r2SCAN predicts that Sr₂LaO₃ (P3̄m1) has a photon-energy span of the optically clear window above the lowest-lying plasmon mode of 0.32 eV, a spectral width of the hyperbolic region of 0.89 eV, a C* of 42, a L* value of 44, a color coordinate a* of 39 and a CIE 1976 colour parameter b* of 15.
r2SCAN gives Na₄NbO₄ (I4̄2m) a photon-energy span of the optically clear window above the lowest-lying plasmon mode of 0.00 eV, a spectral width of the hyperbolic region of 0.00 eV, a C* of 52, a L* value of 43, a color coordinate a* of 15 and a CIE 1976 colour parameter b* of 50.
r2SCAN gives SiAs2Se4 (Pccm) a photon-energy span of the optically clear window above the lowest-lying plasmon mode of 0.00 eV, a spectral width of the hyperbolic region of 1.56 eV, a C* of 7, a L* value of 81, a color coordinate a* of -2 and a CIE 1976 colour parameter b* of 7.